DFT results

Q: What does DFT-r2SCAN give for GaN2SZr4 in P-6m2, No. 187?
A: The CIELAB lightness L* is 78, the CIELAB a* (+ red, − green) is 0.00, the color parameter b* is 2 and the metric chroma C*_ab is 2.

Task: estimate the r2SCAN+rVV10 result for ClLa4P3 in Cmmm, No. 65.
Answer: CIELAB lightness L* 56, CIELAB a* (+ red, − green) -4, color parameter b* -4 and metric chroma C*_ab 6

Q: What does DFT-r2SCAN give for AlPt9Ta2 in P4/mmm, No. 123?
A: The CIELAB lightness L* is 79, the CIELAB a* (+ red, − green) is 1, the color parameter b* is -3 and the metric chroma C*_ab is 3.

Task: estimate the DFT-r2SCAN result for B4NiSc in Pbam, No. 55.
Answer: CIELAB lightness L* 70, CIELAB a* (+ red, − green) 3, color parameter b* 2 and metric chroma C*_ab 3

Task: estimate the DFT-r2SCAN result for Ga3In in P63/mmc, No. 194.
Answer: CIELAB lightness L* 98, CIELAB a* (+ red, − green) 0.00, color parameter b* 0.00 and metric chroma C*_ab 0.00

Task: estimate the DFT-r2SCAN result for Cu3In2La in Cmmm, No. 65.
Answer: CIELAB lightness L* 80, CIELAB a* (+ red, − green) 1, color parameter b* 7 and metric chroma C*_ab 7

Q: What does DFT-r2SCAN give for Ca3PtGa3Sn2 in P-62m?
A: The CIELAB lightness L* is 81, the CIELAB a* (+ red, − green) is -5, the color parameter b* is 6 and the metric chroma C*_ab is 8.

Q: What does DFT-r2SCAN give for AgAuNb2Se4 in P-3m1, No. 164?
A: The CIELAB lightness L* is 63, the CIELAB a* (+ red, − green) is 7, the color parameter b* is -6 and the metric chroma C*_ab is 9.

Task: estimate the DFT-r2SCAN result for Fe3RuZr2 in P63/mmc, No. 194.
Answer: CIELAB lightness L* 81, CIELAB a* (+ red, − green) 2, color parameter b* 2 and metric chroma C*_ab 3

Task: estimate the DFT-r2SCAN result for CrDy4Ga12 in Im-3m, No. 229.
Answer: CIELAB lightness L* 82, CIELAB a* (+ red, − green) 3, color parameter b* 0.00 and metric chroma C*_ab 3

Task: estimate the DFT-r2SCAN result for Ca4ScSe8Y3 in R-3m, No. 166.
Answer: CIELAB lightness L* 34, CIELAB a* (+ red, − green) 23, color parameter b* -5 and metric chroma C*_ab 24

Task: estimate the DFT-r2SCAN result for LuO4S5U4 in I4/mmm, No. 139.
Answer: CIELAB lightness L* 54, CIELAB a* (+ red, − green) -2, color parameter b* -4 and metric chroma C*_ab 4